We ran PBE on TiTaO4 (Cmmm) and found that its unit cell volume (12 atoms) is 137.5 Å³ and its volume per atom is 11.46 Å³.
When tetragonal sodium alanate is calculated with PBE+D3, the unit cell volume (Z = 4) is 267.7 Å³.
We ran HISS on zinc-blende strontium oxide and found that its unit cell volume is 172.2 Å³, its number of atoms in the cell is 8 and its volume per atom is 21.52 Å³.
When Y3RuNi2 (P4/mmm) is calculated with PBEsol, the unit cell volume is 112.0 Å³ and the number of atoms in the cell is 6.
When LaRuP (P4/nmm) is calculated with r2SCAN+rVV10, the unit cell volume (6 atoms) is 129.8 Å³.
We ran r2SCAN on TiRu2Ge2 (P4/mmm) and found that its unit cell volume (5 atoms) is 76.95 Å³.
We ran LDA on HfZr2MoN4 (P-6m2) and found that its unit cell volume is 87.60 Å³ and its number of formula units Z is 1.
When Sr2Rh (Fm-3m) is calculated with HSE06, the unit cell volume is 394.5 Å³, the number of formula units Z is 4 and the volume per atom is 32.87 Å³.